Fe₂HfPd₉ in P-3m1, no. 164 / r2SCAN (remark: not the ground state) / net spin moment: 0.7 μB/atom
Cu₂Hg₀.₇₅Mn₀.₂₅SiS₄ in Pmn2₁, no. 31, random alloy / r2SCAN / ΔEf: -0.5 eV/atom
Eu₅Pb₃ in I4/mcm, no. 140, (100) face, Eu termination above Pb / r2SCAN / magnetic moment within the atomic spheres of the uppermost Eu atoms: 6.98 μB
Ag3(AsF6)Br2 in C2/m / r2SCAN / electron effective mass me* at 28° to [101]: 0.38 m_0 / electron effective mass along b: 0.43 m_0 / electron effective mass me* at 24° to [10−1]: 0.53 m_0
C₂HfNb₂ in R-3m, no. 166 / LAK (remark: doubtful: it includes the strain energy of another functional's geometry) / ΔEf: -0.8 eV/atom
K2AgSb in Cmcm / r2SCAN+rVV10 / VB1–VB2 splitting: 0.29 eV
Al₂Pt₄Y₃ in C2/m, no. 12 / r2SCAN / ΔEf: -1.2 eV/atom
CaO₅Ti₂ in Pmmn, no. 59 / r2SCAN / elastic constant C44: 29.8 GPa / elastic constant C55: 48.0 GPa / elastic constant C66: 98.7 GPa
AgF₆Na in R-3, no. 148, uniaxial strain ε = +1% along [1-100] / evGW@r2SCAN / calculated electronic band gap: 6.8 eV
AgCd2GaSe4 in Pm / r2SCAN+SOC (remark: The undoped crystal's own electrons and holes change the coefficient by 10 μV/K or more up to 10²⁰ per cm³ at 300 K, up to 10²⁰ at 600 K and up to 10²⁰ at 900 K, and the second set's often at heavier doping and lower temperature too. Those values, of which some even have their sign reversed, hang on the gap, and on giving electrons and holes the same relaxation time. r2SCAN usually makes a gap too narrow. HSE06 gives these bands a gap of 0.02 eV) / σ3/τ (undoped, 300 K): 2.1 ×10¹⁸ per Ω m s / σ3/τ (undoped, 600 K): 4.6 ×10¹⁸ per Ω m s / σ3/τ (undoped, 900 K): 6.3 ×10¹⁸ per Ω m s
Sn5Se7 in C2/m / Boltzmann equation in r2SCAN (remark: without scattering by electrons) / r2SCAN Boltzmann-transport lattice thermal conductivity anisotropy (highest/lowest direction) at 300 K: 4.79 / minimum over directions of the lattice thermal conductivity κl at 300 K from r2SCAN Boltzmann transport: 0.36 W/m·K / lattice thermal conductivity (κxx + κyy + κzz)/3 at 300 K in r2SCAN: 0.90 W/m·K
O₁₁Sr₄Zr₄ in Pm, no. 6 / r2SCAN / elastic constant C11: 257 GPa / elastic constant C12: 85.4 GPa / elastic constant C13: 101 GPa / elastic constant C22: 213 GPa / elastic constant C23: 80.2 GPa / elastic constant C33: 266 GPa